Computed values

At the r²SCAN level, GaPO4 (C2221) shows a vib. free energy (50 K) of 94 meV atom⁻¹, a vib. free energy (100 K) of 92 meV atom⁻¹, a vib. free energy (200 K) of 83 meV atom⁻¹, a vib. free energy (298 K) of 68 meV atom⁻¹, a vib. free energy (600 K) of -8 meV atom⁻¹ and a vib. free energy (1000 K) of -160 meV atom⁻¹.